DFT results

According to r²SCAN, Ni4AuSe8 (space group F-43m) has a wavelength (dip in reflectance) of 390 nm and a reflectance (dip in reflectance) of 41 %. At the r²SCAN+rVV10 level, BaCuBi2 (space group P4/nmm) shows a wavelength (dip in reflectance) of 540 nm and a reflectance (dip in reflectance) of 27 %. According to r²SCAN, Sr₃Cu₄Si₄ (space group #71) has a wavelength (dip in reflectance) of 420 nm and a reflectance (dip in reflectance) of 33 %. According to r²SCAN, CuZn2 (space group Cmcm) has a wavelength (dip in reflectance) of 600 nm and a reflectance (dip in reflectance) of 41 %. According to r²SCAN, MgTi₂W (space group #123) has a wavelength (dip in reflectance) of 440 nm and a reflectance (dip in reflectance) of 48 %. At the r²SCAN level, Hf4RhCu (space group P4/mmm) shows a wavelength (dip in reflectance) of 690 nm and a reflectance (dip in reflectance) of 49 %. According to r²SCAN, NiAl₂ (space group #140) has a wavelength (dip in reflectance) of 470 nm and a reflectance (dip in reflectance) of 47 %. At the r²SCAN level, SrCu3Ga2 (space group P6/mmm) shows a wavelength (dip in reflectance) of 540 nm and a reflectance (dip in reflectance) of 56 %. At the r²SCAN level, FeCo₇ (space group #71) shows a wavelength (dip in reflectance) of 620 nm and a reflectance (dip in reflectance) of 44 %. According to r²SCAN, antiperovskite Mn₄N has a wavelength (dip in reflectance) of 450 nm and a reflectance (dip in reflectance) of 42 %. At the r²SCAN level, Sc₂SbS (space group #166) shows a wavelength (dip in reflectance) of 670 nm and a reflectance (dip in reflectance) of 36 %. At the r²SCAN level, La2NiGa7 (space group P-4m2) shows a wavelength (dip in reflectance) of 410 nm and a reflectance (dip in reflectance) of 54 %. According to r²SCAN, Ca2CuZn (space group Amm2) has a wavelength (dip in reflectance) of 580 nm and a reflectance (dip in reflectance) of 65 %. At the r²SCAN+rVV10 level, La₄SiAs₂ (space group #122) shows a wavelength (dip in reflectance) of 600 nm and a reflectance (dip in reflectance) of 31 %. According to r²SCAN, Sc3Al4 (space group Immm) has a wavelength (dip in reflectance) of 400 nm and a reflectance (dip in reflectance) of 43 %. According to r²SCAN, CuPdOSe (space group P4/nmm) has a wavelength (dip in reflectance) of 520 nm and a reflectance (dip in reflectance) of 43 %. According to r²SCAN+rVV10, Ba₂RhCu (space group #194) has a wavelength (dip in reflectance) of 610 nm and a reflectance (dip in reflectance) of 39 %. According to r²SCAN, MgAu6Zn5 (space group Cmmm) has a wavelength (dip in reflectance) of 610 nm and a reflectance (dip in reflectance) of 69 %. According to r²SCAN, BaAlSn (space group #194) has a wavelength (dip in reflectance) of 520 nm and a reflectance (dip in reflectance) of 39 %. At the r²SCAN level, ScCrNi4 (space group F-43m) shows a wavelength (dip in reflectance) of 400 nm and a reflectance (dip in reflectance) of 44 %. According to r²SCAN, Sc₆Pd₅Ge (space group #71) has a wavelength (dip in reflectance) of 460 nm and a reflectance (dip in reflectance) of 26 %. At the r²SCAN level, Rh₅Ir (space group #38) shows a wavelength (dip in reflectance) of 460 nm and a reflectance (dip in reflectance) of 72 %. At the r²SCAN level, Mg4PdZn2 (space group R-3m) shows a wavelength (dip in reflectance) of 670 nm and a reflectance (dip in reflectance) of 64 %. According to r²SCAN, BaMgZn₃ (space group #131) has a wavelength (dip in reflectance) of 740 nm and a reflectance (dip in reflectance) of 58 %. According to r²SCAN, L21 SmCu₂In has a wavelength (dip in reflectance) of 660 nm and a reflectance (dip in reflectance) of 45 %. At the r²SCAN level, Ti4C2ON (space group R-3m) shows a wavelength (dip in reflectance) of 550 nm and a reflectance (dip in reflectance) of 24 %. At the r²SCAN level, TaNiIrAl (space group F-43m) shows a wavelength (dip in reflectance) of 460 nm and a reflectance (dip in reflectance) of 38 %. According to r²SCAN, ZrAg2Zn9 (space group R-3m) has a wavelength (dip in reflectance) of 520 nm and a reflectance (dip in reflectance) of 54 %. At the r²SCAN+rVV10 level, Ag₂AuGeTe₄ (space group #121) shows a wavelength (dip in reflectance) of 580 nm and a reflectance (dip in reflectance) of 21 %. At the r²SCAN level, BaRu₄Sn₆ (space group #121) shows a wavelength (dip in reflectance) of 720 nm and a reflectance (dip in reflectance) of 43 %. According to r²SCAN, Y₂ScRhGa₃Sn₂ (space group #38) has a wavelength (dip in reflectance) of 440 nm and a reflectance (dip in reflectance) of 50 %. At the r²SCAN level, LaIr₂Ge₂ (space group #139) shows a wavelength (dip in reflectance) of 490 nm and a reflectance (dip in reflectance) of 41 %.